Task: estimate the r2SCAN result for CsKBiO3 (space group C2/c).
Answer: interband absorption onset energy 0.92 eV, fraction of incident sunlight absorbed by an opaque specimen 85 %, luminous transmittance of a 10 nm thick film 95 %, spectral extent of optical hyperbolicity 0.82 eV and absorptive part ε2 of the interband dielectric function averaged from 800 to 2500 nm 0.60